{"formula": "ScHCl2", "sg": "#194", "xc": "DD-RSH-CAM", "theoretical Eg [eV]": 5.29}
{"formula": "NiKCsAs2", "sg": "#63", "xc": "HSE06", "theoretical Eg [eV]": 1.42}
{"formula": "SrFeTeO6", "sg": "C2", "xc": "r2SCAN+U", "theoretical Eg [eV]": 0.49}
{"formula": "HfSSe", "sg": "#156", "case": "P3m1 order with 25% unlike pairs", "xc": "r2SCAN", "theoretical Eg [eV]": 0.66}
{"formula": "AlBAs2(11-20) slab", "sg": "#160", "case": "7.4 Å film", "xc": "revPBE+D3(BJ)", "theoretical Eg [eV]": 0.74}
{"formula": "CaC3", "sg": "Immm", "xc": "r2SCAN", "theoretical Eg [eV]": 0.00}
{"formula": "RbGeAs", "sg": "#186", "xc": "HSE06", "theoretical Eg [eV]": 0.62}
{"formula": "BiSbSeS2", "sg": "#160", "xc": "HSE06", "theoretical Eg [eV]": 1.12}